{"compound": "NbReS2Se2", "space_group": "P3m1", "method": "PBE+D3(BJ)", "total spin moment per formula unit [μB]": 0.18}
{"compound": "Fe2Ir2H", "space_group": "I4/mmm", "method": "r2SCAN meta-GGA", "total magnetic moment [μB/formula unit]": 0.00}
{"compound": "trigonal VInCsCl6", "space_group": "P312, no. 149", "method": "DFT-LDA", "remark": "not the ground state", "magnetic moment [μB per formula unit]": 3.00}
{"compound": "orthorhombic Nd(OH)3·H2O", "space_group": "Pnma, no. 62", "method": "DFT (PBEsol)", "remark": "4f moments left out", "magnetic moment [μB per formula unit]": 0.00}
{"compound": "orthorhombic CrZrGe", "space_group": "Pnma, no. 62", "method": "r2SCAN meta-GGA", "total spin moment per formula unit [μB]": 0.00}
{"compound": "orthorhombic Ni5Co3", "space_group": "Cmmm, no. 65", "method": "r2SCAN meta-GGA", "net magnetic moment [μB per formula unit]": 9.26}
{"compound": "RuIrO5", "space_group": "P21/c", "method": "r2SCAN+rVV10", "total spin moment [μB per formula unit]": 0.00}
{"compound": "chalcopyrite MgSiP2", "space_group": "I-42d, no. 122", "method": "HSE06 hybrid DFT", "total spin moment [μB/formula unit]": 0.00}
{"compound": "rhombohedral TiMgN2", "space_group": "R-3m, no. 166", "method": "optB86b-vdW", "magnetic moment per formula unit [μB]": 0.00}
{"compound": "tetragonal MoIrK2O6", "space_group": "P4/mmm, no. 123", "method": "HSE06 hybrid DFT", "remark": "another spin order may be lower", "magnetic moment [μB per formula unit]": 0.75}
{"compound": "rhombohedral Co3TeO6", "space_group": "R3, no. 146", "method": "DFT (PBEsol)", "remark": "not the ground state", "M_tot [μB per formula unit]": 9.01}
{"compound": "Ti3BO", "space_group": "P21/c", "method": "r2SCAN meta-GGA", "total spin moment [μB per formula unit]": 0.00}